Computed values

crystal  space group  theory  remark  result
AlGaK2O4  Pbca  r2SCAN  -  unit cell volume (64 atoms) 940.8 Å³
AlCa3N  Pm-3m  r2SCAN  -  conventional cell volume 117.2 Å³; number of atoms in the cell 5
NaAg6Sn2  P4/mmm  PBEsol  -  volume of the conventional unit cell 184.3 Å³; number of formula units Z 1; volume per atom 20.48 Å³
HgCu3C  Pm-3m  MACE-MPA-0 (machine-learned potential)  -  volume of the conventional unit cell (Z = 1) 64.05 Å³; volume per atom 12.81 Å³
CuNa11Si12O12N12  P1  r2SCAN+rVV10  -  unit cell volume (48 atoms) 546.7 Å³; volume per atom 11.39 Å³
Ti2ScCa2BaO9  P-3m1  PBEsol  -  conventional cell volume 185.0 Å³; number of atoms in the cell 15; volume per atom 12.33 Å³
Ta2TiV2N5  P3m1  r2SCAN  -  unit cell volume (10 atoms) 97.08 Å³
Ti4C3  R3m  PBEsol  -  unit cell volume (hexagonal axes, 21 atoms) 237.2 Å³; volume per atom 11.30 Å³
CdMg2Se3  Cc  PET-OMAD-S+D3(BJ) (machine-learned potential)  -  unit cell volume 621.8 Å³; number of atoms in the cell 24; volume per atom 25.91 Å³
Sc4GeSe3  Pnnm  r2SCAN  -  unit-cell volume 331.8 Å³; number of formula units Z 2; volume per atom 20.74 Å³
RbLiSiAs2  C2/m  r2SCAN+rVV10  -  unit cell volume 479.4 Å³; number of formula units Z 4
Ge4O7  P21/c  r2SCAN  -  conventional cell volume 463.3 Å³; number of atoms in the cell 44
TaInHg2O6  P21/c  HSE06  -  cell volume V (20 atoms) 252.2 Å³
BaZnMnF6  P312  r2SCAN+U  -  unit cell volume 144.7 Å³; number of formula units Z 1
ScInCu2Se3S  P1  PBEsol  -  cell volume V 182.9 Å³; number of formula units Z 1
manganosite (manganous oxide)  -  rigid-ion Morse (force field)  not the ground state  volume of the conventional unit cell (8 atoms) 87.53 Å³
ordered Cs1.5Na0.5Te  Cmcm  PBEsol  -  unit cell volume (24 atoms) 1155 Å³
AlIn2GaAs2Bi2  Pmm2  PBEsol  -  conventional cell volume 238.5 Å³; number of atoms in the cell 8; volume per atom 29.81 Å³
RbCaCl3  P4/mbm  PET-OMat-S (machine-learned potential)  -  cell volume (Z = 2) 312.1 Å³
AlB2-type YB2  P6/mmm  MACE-MPA-0 (machine-learned potential)  -  unit cell volume (Z = 1) 35.85 Å³
Ga2LaGe2  P-3m1  optB88-vdW  -  volume of the conventional unit cell 117.3 Å³; number of atoms in the cell 5
ZnPd3Ag2  P4/mmm  AM05  -  unit cell volume (Z = 1) 89.49 Å³; volume per atom 14.92 Å³
IrRuMoNb  F-43m  PBEsol  -  volume of the unit cell (16 atoms) 241.4 Å³
SnTa  Pmm2  r2SCAN  -  unit cell volume 1553 Å³; number of formula units Z 36